## BaZn (Pm-3m)
r2SCAN results
unit cell volume: 67.90 Å³
number of atoms in the cell: 2

## Pb4CdS2Se3 (R3m)
PBEsol results
unit cell volume (hexagonal axes, 30 atoms): 779.9 Å³

## Al3N5Y2 (R-3m)
PBEsol results
unit cell volume (hexagonal axes, 30 atoms): 321.0 Å³

## A15 Mo3Si
HSEsol results
unit cell volume: 113.1 Å³
number of atoms in the cell: 8
volume per atom: 14.13 Å³

## zinc-blende InP (F-43m)
PBEsol results
unit cell volume (8 atoms): 203.2 Å³
volume per atom: 25.40 Å³

## CTi6 (P-3m1)
r2SCAN results
unit cell volume (7 atoms): 109.3 Å³

## Au3CuSn2 (Immm)
PET-OMAD-S (machine-learned potential) results
unit cell volume (12 atoms): 225.2 Å³
volume per atom: 18.77 Å³

## Mg2ZnCdSn2O8 (Imm2)
PBE0 results
unit cell volume: 338.4 Å³
number of formula units Z: 2
volume per atom: 12.08 Å³